DFT results

BiNS2F6 (Cmmm) was studied in r2SCAN+D3(BJ) (remark: doubtful: two programs disagree under rev-vdW-DF2), where its unit cell volume equals 336.5 Å³ and its number of formula units Z equals 2. ordered TiRhAs0.5P0.5 (P-4m2) was studied in optB86b-vdW, where its volume of the unit cell equals 97.44 Å³ and its number of atoms in the cell equals 6. Zr2CoP2 (P63/mmc) was studied in DFT-r2SCAN, where its cell volume V equals 159.8 Å³ and its number of atoms in the cell equals 10. Within PET-OMAD-S (machine-learned potential), HgGaSe2 (R-3m) is found to have a cell volume (hexagonal axes, 12 atoms) of 254.9 Å³. Within r2SCAN+rVV10, Cd4TeSe3 (Pmm2) is found to have a volume of the unit cell of 238.9 Å³ and a number of formula units Z of 1. Ni7Al (I4/mmm) was studied in PET-OMat-S (machine-learned potential), where its volume of the conventional unit cell equals 175.8 Å³, its number of formula units Z equals 2 and its volume per atom equals 10.99 Å³. Within PET-OMat-S (machine-learned potential), Cu3Pd (R-3m) is found to have a volume of the conventional unit cell (hexagonal axes) of 155.3 Å³ and a number of formula units Z of 3. Within rigid-ion Morse (force field), ordered Zr0.75Ti0.25O2 (I-42m) is found to have a volume of the unit cell of 268.8 Å³, a number of atoms in the cell of 24 and a volume per atom of 11.20 Å³. Within PET-OMAD-S (machine-learned potential), BaPb3SbSe2Br (Immm) is found to have a cell volume V (Z = 2) of 519.7 Å³ and a volume per atom of 32.48 Å³. Within PET-OMATPES (a learned potential that was trained on r2SCAN), at its own relaxed structure and not DFT's, LiNO3 (R-3c) is found to have a volume of the unit cell (hexagonal axes, 30 atoms) of 279.9 Å³ and a volume per atom of 9.330 Å³. Within DFT-HSE06, YbI2 (Pnma) is found to have a unit cell volume (12 atoms) of 479.9 Å³ and a volume per atom of 39.99 Å³. Within r2SCAN+rVV10, V2MoO8 (Pc) is found to have a cell volume (22 atoms) of 283.4 Å³. Within r2SCAN+rVV10, ordered La3SbTe1.5S0.5 (C2/m) is found to have a volume of the conventional unit cell (24 atoms) of 784.8 Å³. Within PET-OMAD-S (machine-learned potential), BeCd3S2Se2 (R3m) is found to have a unit cell volume (hexagonal axes) of 564.9 Å³ and a number of atoms in the cell of 24. Within DFT-r2SCAN, KEuCr2O8 (C2/m) is found to have a conventional cell volume of 419.8 Å³ and a number of atoms in the cell of 24. TiLiAu (I4mm) was studied in DFT-PBEsol (remark: not the ground state), where its conventional cell volume (Z = 2) equals 92.47 Å³. Within SevenNet-0 (machine-learned potential), BaIrRhO6 (P312) is found to have a cell volume V (Z = 1) of 139.7 Å³. Within r2SCAN+rVV10, TaGa (Cmcm) is found to have a cell volume (Z = 4) of 128.2 Å³ and a volume per atom of 16.03 Å³. Within DFT-r2SCAN, LaHfNO2 (Pmma) is found to have a unit cell volume of 141.2 Å³ and a number of formula units Z of 2. Within DFT-r2SCAN, HfTiSi2 (C2) is found to have a unit cell volume of 127.2 Å³ and a number of formula units Z of 2. Mn3ReO8 (P-3m1) was studied in DFT-r2SCAN, where its unit cell volume (12 atoms) equals 124.0 Å³ and its volume per atom equals 10.33 Å³. Ba2LuAsO6 (Fm-3m) was studied in MACE-MPA-0 (machine-learned potential), where its conventional cell volume equals 551.6 Å³ and its number of atoms in the cell equals 40. Within DFT-PBEsol, AgCuAl2 (P2/m) is found to have a cell volume V (4 atoms) of 59.15 Å³. MgCuPBr (Pmm2) was studied in DFT-PBEsol, where its unit cell volume equals 90.84 Å³, its number of formula units Z equals 1 and its volume per atom equals 22.71 Å³.